{"formula": "Lu2TiO5", "sg": "Ama2", "xc": "HSE06", "κ_ph(300 K) along a from HSE06 Boltzmann transport calculations [W m⁻¹ K⁻¹]": 7.23, "lattice contribution to the thermal conductivity along b at 300 K (Boltzmann transport, HSE06 hybrid functional) [W m⁻¹ K⁻¹]": 4.42, "phonon thermal conductivity along c at 300 K from Boltzmann transport calculations with the HSE06 hybrid functional [W m⁻¹ K⁻¹]": 4.26, "HSE06 BTE mean free path Λ_50 at 50% thermal conductivity accumulation at 300 K [nm]": 64.6, "orientation-averaged phonon thermal conductivity at 300 K excluding phonon-isotope scattering (BTE with the HSE06 hybrid functional) [W m⁻¹ K⁻¹]": 5.31, "relative contribution of four-phonon processes to the scattering of heat-carrying modes at 300 K, from the Boltzmann transport equation with HSE06 [%]": 6.7}